First-principles data

Compound  Symmetry  Method  Result
Y2In3SnTe6  C2/m  r²SCAN+rVV10  unit-cell volume (Z = 2) 773.5 Å³
Hg4TeSe3  P-43m  PBEsol+D3(BJ)  unit-cell volume 234.9 Å³; number of formula units Z 1
W3Cu2Al4  C2/m  SG4  unit-cell volume (Z = 2) 255.4 Å³
Pb  Im-3m  rSCAN  unit-cell volume 62.30 Å³; number of atoms in the cell 2
Ba1 La2 O5 Pd1  P4/mbm  DFT-r2SCAN  unit-cell volume 281.7 Å³; number of atoms in the cell 18; volume per atom 15.65 Å³
CdHg2Se3  Cc  SOGGA11  unit-cell volume (Z = 4) 774.8 Å³; volume per atom 32.28 Å³
Hf1 O6 Sr2 Ti1  I4/m  DFT-PBE  unit-cell volume 262.1 Å³; number of formula units Z 2
Ag1 Re2  Cmmm  DFT-r2SCAN  unit-cell volume 182.4 Å³; number of formula units Z 4
Cd1 Mg1 O7 V2  C2  DFT (LDA)  unit-cell volume 272.4 Å³; number of formula units Z 2; volume per atom 12.38 Å³
Ge2 O6 Sn1 Ti1  Fm-3m  SevenNet-0 (machine-learned potential)  unit-cell volume (Z = 4) 501.0 Å³
BaZnOS  Cmcm  AM05  unit-cell volume 308.9 Å³; number of atoms in the cell 16; volume per atom 19.31 Å³
Mg1 Sb2  I4122  r²SCAN+rVV10  unit-cell volume (12 atoms) 368.4 Å³
Mg1 Sn1  C2/m  DFT-r2SCAN  unit-cell volume (Z = 4) 191.0 Å³
Cu2 Na1 S2  Pnnm  r²SCAN+rVV10  unit-cell volume 178.1 Å³; number of atoms in the cell 10; volume per atom 17.81 Å³
Fe2 Ga1 Mn1  Fm-3m  r²SCAN+D3  unit-cell volume 200.3 Å³; number of formula units Z 4; volume per atom 12.52 Å³
C1 V1 Zr2  P-6m2  HISS  unit-cell volume 127.7 Å³; number of formula units Z 2; volume per atom 15.96 Å³
K3FeTe2O9  P63/mmc  DFT-r2SCAN  unit-cell volume (Z = 2) 395.7 Å³
C1 Hf3 N2  Immm  SevenNet-l3i5 (machine-learned potential)  unit-cell volume (Z = 2) 143.6 Å³; volume per atom 11.97 Å³
Cu1 Hg1 O2  P21/c  DFT-r2SCAN  unit-cell volume 104.4 Å³; number of atoms in the cell 8
As3 Li1 Si2  Cc  DFT-r2SCAN  unit-cell volume (24 atoms) 513.1 Å³
Ba1 S3 Sn1  Pm-3m  SevenNet-l3i5 (machine-learned potential)  unit-cell volume (5 atoms) 132.7 Å³; volume per atom 26.55 Å³
Mg2ZrO4  Imma  vdW-DF  unit-cell volume (Z = 4) 352.9 Å³; volume per atom 12.60 Å³
Cs2NaLiZn2Se4  C222  PET-OMat-S (machine-learned potential)  unit-cell volume 565.2 Å³; number of formula units Z 2; volume per atom 28.26 Å³
Cu3 Mo3 Rh2  P-4m2  DFT-PBEsol  unit-cell volume (Z = 1) 107.9 Å³; volume per atom 13.48 Å³